N₂Si (Pa3̄), Sn replacing Si (SnSi) by r2SCAN, against HSE06's band edges → acceptor transition level relative to the valence band maximum 4.02 eV, depth of the defect's deepest level from the nearer band edge 2.72 eV
AlAs₈In₇ (F4̄3m), Hg replacing Al (HgAl) by a hydrogen-like model (on r2SCAN+rVV10's band mass) (remark: a hydrogen-like estimate) → acceptor transition level relative to the valence band maximum 0.04 eV, depth of the defect's deepest level from the nearer band edge 0.04 eV
AlIn₇Sb₈ (F4̄3m), Ni replacing Al (NiAl) by r2SCAN+rVV10, against HSE06's band edges → acceptor transition level relative to the valence band maximum 0.11 eV, depth of the defect's deepest level from the nearer band edge 0.11 eV
Ba₂BiErO₆ (C2/m), Ge replacing Bi (GeBi) by r2SCAN, against HSE06's band edges (remark: 4f levels left out) → acceptor transition level relative to the valence band maximum 1.25 eV, depth of the defect's deepest level from the nearer band edge 1.25 eV
chalcopyrite GeP₂Zn, Si replacing P (SiP) by r2SCAN, against HSE06's band edges → acceptor transition level relative to the valence band maximum 0.25 eV, depth of the defect's deepest level from the nearer band edge 0.25 eV, E_peak of the acceptor emission 1.49 eV, classical barrier for nonradiative carrier capture 3.63 eV
pyrite-type N₂Pt, Ti replacing Pt (TiPt) by r2SCAN, against HSE06's band edges → acceptor transition level relative to the valence band maximum 1.48 eV, depth of the defect's deepest level from the nearer band edge 0.97 eV
SSe₃Zn₄ (R3m), interstitial Cl (Clᵢ) by r2SCAN, against HSE06's band edges → acceptor transition level relative to the valence band maximum 1.39 eV, depth of the defect's deepest level from the nearer band edge 1.08 eV
high-temperature GeS₂, P replacing S (PS) by r2SCAN+rVV10, against HSE06's band edges → acceptor transition level relative to the valence band maximum 2.06 eV, depth of the defect's deepest level from the nearer band edge 1.41 eV, E_peak of the acceptor emission 1.07 eV, classical barrier for nonradiative carrier capture 0.85 eV